With r2SCAN+rVV10, we obtain for Pb2AgBrCl4 [C2/m] a calculated electronic band gap of 3.19 eV.
Calculations on tungsten on the molybdenum site (site 2 of 3) in RhIr4Mo5 [P4/mmm] (10% W) with r2SCAN+SOC yield a density of states within about 0.4 eV of the Fermi energy of 0.582 states/eV per atom.
With DFT-r2SCAN, we obtain for AuLaSi2 [Cmcm] a Vzz(La) of -1.95 ×10²¹ V/m², an EFG asymmetry (La) of 0.69, a magnitude of e²qQ/h at the La site of 9.72 MHz and a highest NQR transition frequency for La of 1.98 MHz.
With DFT-r2SCAN, we obtain for CaSrSi2P4 [I-4] an in-plane (ab) hole effective mass of 0.68 m_0 and a hole effective mass along c of 0.30 m_0.
With DFT-r2SCAN, we obtain for FeSc6Te2 [P-62m] a maximum on-site magnetic moment of 2.39 Bohr magnetons, a saturation magnetization of 0.13 T, an absolute value of the spin polarization at EF of 3 % and an energy of the lowest non-ferromagnetic order relative to the ferromagnetic state of 15 meV per magnetic atom.
With r2SCAN+rVV10, we obtain for C11H9BrCl2O2 [P-1] a number of electrons in occupied 4p states per Br atom of 5.1, an occupied Br 4p band center relative to the valence band maximum of -1.63 eV, a number of electrons in occupied 3p states per Cl atom of 5.1 and an occupied Cl 3p band center relative to the valence band maximum of -3.08 eV.
Calculations on Y6PtAg5 [Cmmm] with DFT-r2SCAN yield a real permittivity ε′ at 633 nm of -3.8 and an optical dielectric constant (imaginary part, 633 nm) of 6.0.
With PET-OMat-S (machine-learned potential), we obtain for silicon carbide [C2/m] (-2.4% uniaxial strain along [100]) a frequency of the lowest Γ-point optical mode (negative values denote imaginary frequencies) of 208.9 cm⁻¹.
Calculations on Pb4RaK2 [C2/c] with DFT-r2SCAN yield an average K Bader charge of 0.72 e, an average Ra Bader charge of 1.29 e and an average Pb Bader charge of -0.69 e.
With DFT-r2SCAN, we obtain for La2MgAlN [P4/mmm] a La 5d PDOS at EF (states/eV/La atom) of 0.34, a La 4f PDOS at EF (states/eV/La atom) of 0.044, an Al 3p PDOS at EF (states/eV/Al atom) of 0.33 and a N 2p PDOS at EF (states/eV/N atom) of 0.034.
With DFT-r2SCAN, we obtain for CdPbS2 [R-3m] a shortest Cd–S bond length of 2.76 Å and a shortest Pb–S bond length of 2.96 Å.
With r2SCAN with HSE06 band edges, we obtain for a missing oxygen atom in Ti3O3N2 [Cm] (site 2a at 0.91 0 0.56, in equilibrium with the phases into which the crystal would decompose) (remark: further charges may be stable) an E_form at the VBM (q = +2) of -2.59 eV.
Calculations on an antimony self-interstitial in beta-antimony trioxide with r2SCAN with HSE06 band edges yield a ZPL for capture of a valence-band hole (initial charge state -3) of 1.84 eV, a reorganisation energy λ for hole capture by a centre of charge -3 of 0.65 eV, a vertical emission energy for radiative hole capture by the -3 state of 1.19 eV and an emission bandwidth at room temperature for hole capture by a center of charge -3 of 0.47 eV.
Calculations on Rb4Mg3MnF12 [Im-3m] with r2SCAN+U yield a cell volume per atom of 13.8 Å³/atom.
Calculations on BaAs2O6 [C2/c] (temperature: 300) with Boltzmann equation in PET-MAD, on a structure that the potential relaxed and DFT didn't yield a relative coherence contribution to the lattice thermal conductivity at room temperature (BTE, machine-learned potential) of 15.00 %, a proportion of heat-carrying phonon scattering due to 4-phonon interactions at room temperature (Peierls-Boltzmann equation, machine-learning force field) of 5.0 %, a phonon mean free path at which the normalized cumulative κL reaches 0.5 (BTE with an MLFF, T = 300 K) of 6.9 nm, a κph(300 K) along a from Boltzmann transport with a machine-learned force field of 1.71 W/mK, a MLIP-based phonon thermal conductivity in the b direction at room temperature from Boltzmann transport theory of 2.52 W/mK and a c-axis lattice thermal conductivity at room temperature from the Boltzmann transport equation with a machine-learned potential of 1.44 W/mK.
With RPBE, we obtain for FeBaF4 [Cmc21] an E_f of -2.83 eV atom⁻¹.